Simulation summary

[r2SCAN] NiSn4 in Ccce, orthorhombic: elastic constant (C11) = 128 GPa, elastic constant (C12) = 43.9 GPa, elastic constant (C13) = 40.7 GPa, elastic constant (C22) = 72.2 GPa, elastic constant (C23) = 35.6 GPa, elastic constant (C33) = 125 GPa
[r2SCAN] NiPdZn4 in C2/m, monoclinic: elastic constant (C11) = 188 GPa, elastic constant (C12) = 138 GPa, elastic constant (C13) = 93.2 GPa, elastic constant (C22) = 163 GPa, elastic constant (C23) = 124 GPa, elastic constant (C33) = 202 GPa
[r2SCAN] MoBe12 in I4/mmm, tetragonal: elastic constant (C11) = 406 GPa, elastic constant (C12) = -6.7 GPa, elastic constant (C13) = 37.6 GPa, elastic constant (C33) = 348 GPa, elastic constant (C44) = 164 GPa, elastic constant (C66) = 137 GPa
[r²SCAN+rVV10] TiGeSe3 in Pnma: elastic constant (C11) = 36.5 GPa, elastic constant (C12) = 20.5 GPa, elastic constant (C13) = 16.6 GPa, elastic constant (C22) = 104 GPa, elastic constant (C23) = 14.9 GPa, elastic constant (C33) = 30.9 GPa
[r2SCAN] DyMo6S8 Chevrel phase: elastic constant (C15) = 4.5 GPa
[r2SCAN] MgMnRh2 in P4/mmm, tetragonal: elastic constant (C11) = 271 GPa, elastic constant (C12) = 67.9 GPa, elastic constant (C13) = 117 GPa, elastic constant (C33) = 221 GPa, elastic constant (C44) = 102 GPa, elastic constant (C66) = 55.5 GPa
[r²SCAN+rVV10] ordered CoSe0.5S0.5 in P2, monoclinic: elastic constant (C46) = -3.3 GPa
[r2SCAN] SrPdPtAl5 in Imm2: elastic constant (C11) = 147 GPa, elastic constant (C12) = 60.9 GPa, elastic constant (C13) = 41.8 GPa, elastic constant (C22) = 163 GPa, elastic constant (C23) = 60.7 GPa, elastic constant (C33) = 142 GPa
[r²SCAN+rVV10] ordered CaTe0.8Se0.2 in Immm, orthorhombic: elastic constant (C44) = 21.9 GPa, elastic constant (C55) = 42.5 GPa, elastic constant (C66) = 22.2 GPa
[r2SCAN] Zr4Ag in C2/m: elastic constant (C46) = 3.1 GPa
[r²SCAN+rVV10] Ag2SiTeS4 in P1: elastic constant (C44) = 17.5 GPa, elastic constant (C55) = 22.3 GPa, elastic constant (C66) = 17.0 GPa, elastic constant (C14) = 1.7 GPa, elastic constant (C15) = -11.7 GPa, elastic constant (C16) = -9.7 GPa
[r²SCAN+rVV10] C28H28CuN14 in P-1, triclinic: elastic constant (C45) = -3.3 GPa, elastic constant (C46) = -0.1 GPa, elastic constant (C56) = -3.2 GPa
[r2SCAN] Ta2Ni9Cu in P4/mmm, tetragonal: elastic constant (C11) = 318 GPa, elastic constant (C12) = 186 GPa, elastic constant (C13) = 185 GPa, elastic constant (C33) = 305 GPa, elastic constant (C44) = 136 GPa, elastic constant (C66) = 131 GPa
[r2SCAN] Mg2AuZn3 in R-3m, rhombohedral: elastic constant (C11) = 155 GPa, elastic constant (C12) = 47.8 GPa, elastic constant (C13) = 55.2 GPa, elastic constant (C33) = 182 GPa, elastic constant (C44) = 51.3 GPa, elastic constant (C14) = 15.0 GPa
[r2SCAN] BaCuGa in P2_13, cubic: elastic constant (C11) = 68.8 GPa, elastic constant (C12) = 34.1 GPa, elastic constant (C44) = 21.7 GPa
[r2SCAN] BaCeN2 in P63/mmc: elastic constant (C11) = 187 GPa, elastic constant (C12) = 105 GPa, elastic constant (C13) = 57.8 GPa, elastic constant (C33) = 209 GPa, elastic constant (C44) = 33.7 GPa